First-principles data

MGGAC gives Ba₃La₃O₉Y in R3 a theoretical band gap of 3.71 eV.